Ti-Ni-Cu compound TiNi4Cu3 in #69, Ta substituting for Ti (Ta_Ti), 1 out of 4
functional: r2SCAN meta-GGA
substitution energy: 0.46 eV

Ca2SrCuO4 in Cmmm
functional: r2SCAN meta-GGA
reflectance at 589 nm: 7.269 %
refractive index at 589 nm: 1.734
extinction coefficient at 589 nm: 0.071
refractive index at 193 nm: 2.013
extinction coefficient at 193 nm: 0.817